Calculated properties

* RbZr2(AsO4)3 (R-3c): r2SCAN maximum polar-mode LO frequency ω_LO 1009 cm^-1
* GaSbO4 (I41md): r2SCAN maximum polar-mode LO frequency ω_LO 779 cm^-1
* ScWN3 (P21/m): r2SCAN maximum polar-mode LO frequency ω_LO 977 cm^-1
* SmMoO4Cl (C2/m): r2SCAN maximum polar-mode LO frequency ω_LO 997 cm^-1
* InGaAlSb3 (Imm2): r²SCAN and r²SCAN+rVV10 maximum polar-mode LO frequency ω_LO 329 cm^-1
* NdZnPO (R-3m): r2SCAN maximum polar-mode LO frequency ω_LO 533 cm^-1
* CaSb2F12 (P-1): r²SCAN and r²SCAN+rVV10 maximum polar-mode LO frequency ω_LO 721 cm^-1
* MnAl2TiO6 (R3): r²SCAN+U and HSE06 maximum polar-mode LO frequency ω_LO 806 cm^-1
* La3ScS6 (Pnnm): r2SCAN maximum polar-mode LO frequency ω_LO 396 cm^-1
* LaAgOS (P4/nmm): r2SCAN maximum polar-mode LO frequency ω_LO 539 cm^-1
* Dy2Se3 (Pnma): r2SCAN maximum polar-mode LO frequency ω_LO 211 cm^-1
* Y2BeO4 (Pnma): r2SCAN maximum polar-mode LO frequency ω_LO 1091 cm^-1
* ordered Cd0.5Zn0.5O (Pna21): r2SCAN maximum polar-mode LO frequency ω_LO 538 cm^-1
* Na3AlP2 (Ibam): r2SCAN maximum polar-mode LO frequency ω_LO 420 cm^-1
* Na4P2Se6 (Cmce): r²SCAN and r²SCAN+rVV10 (remark: has imaginary modes) maximum polar-mode LO frequency ω_LO 475 cm^-1
* MnSiS4 (C2/m): r²SCAN+rVV10 and HSE06 maximum polar-mode LO frequency ω_LO 491 cm^-1
* MgP3O9 (Cc): r²SCAN and HSE06 maximum polar-mode LO frequency ω_LO 1333 cm^-1
* Mg2MnO4 (P4122): r²SCAN+U and HSE06 maximum polar-mode LO frequency ω_LO 764 cm^-1
* In2MoSbO8 (Cmmm): r²SCAN+U and HSE06 maximum polar-mode LO frequency ω_LO 833 cm^-1
* AgAlSiS4 (I-4): r2SCAN maximum polar-mode LO frequency ω_LO 560 cm^-1
* SrMg3(CO3)4 (R32): r2SCAN maximum polar-mode LO frequency ω_LO 1627 cm^-1
* MgBeSn2P4 (I-4): r2SCAN maximum polar-mode LO frequency ω_LO 532 cm^-1
* Mg4NiO5 (C2/m): r²SCAN+U and HSE06 maximum polar-mode LO frequency ω_LO 701 cm^-1
* In2AlAsSe3 (Cm): r²SCAN and r²SCAN+rVV10 maximum polar-mode LO frequency ω_LO 429 cm^-1